1. C14 TaMn2: PBE0 volume of the conventional unit cell (Z = 4) 192.1 Å³
2. NaKTaNbO6 [R3]: MACE-MPA-0 (machine-learned potential) volume of the conventional unit cell (hexagonal axes) 441.2 Å³, number of formula units Z 3
3. gray tin (Sn): PW91 volume of the conventional unit cell (8 atoms) 293.8 Å³
4. CaLa2Ga3 [P4/mmm, No. 123]: LDA volume of the conventional unit cell (Z = 1) 146.0 Å³
5. In2AlGaO6 [Cm]: MACE-MPA-0+D3(BJ) (machine-learned potential) volume of the conventional unit cell 245.6 Å³, number of formula units Z 2
6. cubic diamond (C): PET-OMat-S (machine-learned potential) volume of the conventional unit cell (8 atoms) 45.64 Å³, volume per atom 5.705 Å³
7. BaTiN2 [P4/nmm, No. 129]: HSE06 volume of the conventional unit cell (8 atoms) 126.5 Å³
8. KTe [P6_3/mmc, No. 194]: PET-OMat-S (machine-learned potential) volume of the conventional unit cell 343.3 Å³, number of atoms in the cell 8
9. BaCaO2 [P4/mmm, No. 123]: PBEsol volume of the conventional unit cell 71.49 Å³, number of formula units Z 1
10. YNbO4 [P2/c, No. 13]: PBEsol volume of the conventional unit cell (Z = 2) 144.2 Å³
11. Cu2Br3 [Imm2, No. 44]: r2SCAN+rVV10 volume of the conventional unit cell (10 atoms) 244.0 Å³
12. Ca16Mo15SiO48 [P-1, No. 2]: r2SCAN+U volume of the conventional unit cell 947.2 Å³, number of formula units Z 1